First-principles data

NdTeI [Pmmn] by GGA-PBE => cell volume V 284.2 Å³, number of atoms in the cell 6
La2Hf2O7 (lanthanum hafnate) [No. 12] by r2SCAN meta-GGA => cell volume V (Z = 2) 397.2 Å³, volume per atom 18.06 Å³